crystal & symmetry & case & theory & result \\
\hline
AgGaSiSe4 & I-4 & P on Si's site & r2SCAN+rVV10 with HSE06 band edges & full width at half maximum of the emission band at room temperature for hole capture at charge 0 0.39 eV \\
Pt2Cu2AsPS4 & Cm & - & r2SCAN+SOC & theoretical band-gap energy 0.00 eV \\
HfPdPb intermetallic & F-43m, no. 216 & - & hybrid DFT (HSE06) & theoretical band-gap energy 0.46 eV \\
AgAuSe & C2/m & - & DFT (r2SCAN) & electronic density of states N(E_F) with SO coupling 0.07 per eV per atom \\
MnIrO4 (manganese iridium oxide) & Cmmm, no. 65 & - & r2SCAN+U & magnetic moment per atom 0.35 Bohr magnetons per atom \\
LaYI2Cl4 & R32 & (01-15) surface & DFT (r2SCAN) & γ_surf 0.11 J m⁻² \\
CsEuAsS3 & P2_1/c, no. 14 & - & r2SCAN+rVV10 & shear modulus G 12.6 GPa; Young's modulus 32.6 GPa; Poisson's coefficient ν 0.29; theoretical density 4.54 g/cm³; bulk modulus (K) 25.7 GPa; universal anisotropy factor A_U 0.58 \\
ScPuO4 (scandium plutonium oxide) & R-3m, no. 166 & - & DFT (r2SCAN) & distance to the convex hull 20 meV per atom; crystal binding energy relative to isolated atoms 6.48 eV per atom; theoretical density 8.42 g/cm³; SOC-corrected formation energy -3.427 eV per atom \\